1. HfTaB$_4$ [P6/mmm, no. 191]: r2SCAN calculated band gap 0.00 eV
2. wurtz-kesterite CZSiS, -3% biaxial strain in the (001) plane: GW (G0W0@r2SCAN) calculated E$_g$ (direct) 2.711 eV; vs measured: unstrained Cu2ZnSiS4 (wurtz-stannite, Pmn21): smallest direct gap 3.39 eV (single crystal, E perpendicular to c, extrapolated to 0 K, piezoreflectance)
3. K$_2$LiCrSe$_4$ [Fddd, no. 70]: r2SCAN+rVV10 N(E$_F$) 0.28 per eV per atom
4. La$_2$AgAu$_6$ [P$\bar{3}$m1, no. 164]: r2SCAN N(E$_F$) 0.43 per eV per atom
5. ordered CoSn$_{0.5}$Ge$_{0.5}$ [P2$_1$/c, no. 14]: r2SCAN optical dielectric constant (real part, 633 nm) 3.6, imaginary part of the dielectric function at 633 nm 16
6. PdSe$_2$S$_2$ [P$\bar{1}$, no. 2]: HSE06 calculated band gap 0.00 eV
7. Ba2Ni(BO3)2 [R-3m]: r2SCAN+U in-plane (ab) hole effective mass 1.4 mₑ, m$_h$* (∥ c) 7.8 mₑ
8. TiRu$_6$Ga$_5$ [Cmmm, no. 65]: r2SCAN absorption cross section per unit volume of a small sphere in water from 400 to 700 nm 11 μm²/μm³, absorption cross section per unit volume of a small sphere in water from 700 to 1350 nm 9.8 μm²/μm³